Crystal & Space group & Theory & Unit cell volume (12 atoms) [Å³] \\
\hline
HfZrNbN3 & P3m1 & DFT (PBE) & 138.7 \\